[r2SCAN+D3] antifluorite Be2C: conventional cell volume = 79.32 Å³, number of atoms in the cell = 12, volume per atom = 6.610 Å³
[DFT-r2SCAN] pyrochlore-type Sc2Si2O7: conventional cell volume = 800.8 Å³, number of formula units Z = 8
[DFT-r2SCAN] GaN: conventional cell volume = 45.76 Å³, number of formula units Z = 2, volume per atom = 11.44 Å³
[DFT-r2SCAN] BaNiGe in P4/nmm: conventional cell volume (Z = 2) = 168.9 Å³, volume per atom = 28.15 Å³
[DFT-r2SCAN] Ac2Ge3O9 in I23: conventional cell volume = 738.1 Å³, number of formula units Z = 4
[DFT (LDA)] rock-salt InAs in Fm-3m: conventional cell volume = 176.0 Å³, number of formula units Z = 4
[EAM (force field)] TiCo2Al in P4/mmm (remark: doubtful: it relaxed to a cell whose proportions differ from the given one's by over 8%): conventional cell volume = 55.49 Å³, number of formula units Z = 1, volume per atom = 13.87 Å³
[DFT-PBEsol] Pb3SeTe2 in Immm: conventional cell volume = 380.8 Å³, number of formula units Z = 2